Calculated properties

formula	symmetry	functional	result
Ti₈CoAu₃	P4/mmm	r2SCAN	sizes of spin moments (with spin-orbit coupling, Co) 1.24 μB
Ce₂MnCoSb₂O₂	Pm	r2SCAN	sizes of spin moments (with spin-orbit coupling, Ce) 0.77 μB; sizes of spin moments (with spin-orbit coupling, Mn) 3.87 μB; sizes of spin moments (with spin-orbit coupling, Co) 1.90 μB
YCm₃(PO₄)₄	Cm	r2SCAN	sizes of spin moments (with spin-orbit coupling, Cm) 6.28 μB; net spin moment (with spin-orbit coupling) 6.84 μB per formula unit
K3NpBr6	P21/c	r2SCAN+U	sizes of spin moments (with spin-orbit coupling, Np) 3.65 μB; net spin moment (with spin-orbit coupling) 3.88 μB per formula unit
Rb₂CmO₃	C2/m	r2SCAN	sizes of spin moments (with spin-orbit coupling, Cm) 5.66 μB; sizes of spin moments (with spin-orbit coupling, O) 0.13 μB; net spin moment (with spin-orbit coupling) 5.83 μB per formula unit
ScCrIr₄Ga₂	P4/mmm	r2SCAN	sizes of spin moments (with spin-orbit coupling, Cr) 2.45 μB
Cs₃ThU₃Se₈	R3̄m	r2SCAN+rVV10	sizes of spin moments (with spin-orbit coupling, U) 2.50 μB
Sc₂TiAuO	P4/mmm	r2SCAN	sizes of spin moments (with spin-orbit coupling, Ti) 0.65 μB
GdPtSbO₆	P312	r2SCAN	sizes of spin moments (with spin-orbit coupling, Gd) 6.85 μB; net spin moment (with spin-orbit coupling) 6.97 μB per formula unit
Sc4TiAu5	P4/mmm	r2SCAN	sizes of spin moments (with spin-orbit coupling, Ti) 1.02 μB; net spin moment (with spin-orbit coupling) 1.46 μB per formula unit
MnV₂Te₄	C2/m	r2SCAN	sizes of spin moments (with spin-orbit coupling, Mn) 4.30 μB; sizes of spin moments (with spin-orbit coupling, V) 2.24 μB; net spin moment (with spin-orbit coupling) 9.04 μB per formula unit
RbAmSe₄	P4/nbm	r2SCAN+rVV10	sizes of spin moments (with spin-orbit coupling, Am) 5.87 μB; net spin moment (with spin-orbit coupling) 5.89 μB per formula unit